DFT results

Crystal  Symmetry  Theory  Result
CuPt-ordered InGaSb2  R3m  MACE-MPA-0 (machine-learned potential)  cell volume (hexagonal axes) 395.6 Å³; number of formula units Z 3
spinel manganous ferrite  -  r2SCAN+U+rVV10  cell volume (56 atoms) 616.0 Å³
P$_2$Rh$_2$Y  P4/nmm  rMS-RPBEl  cell volume 158.6 Å³; number of formula units Z 2; volume per atom 15.86 Å³
Be$_3$CaF$_8$  C2  HSE  cell volume (Z = 2) 355.2 Å³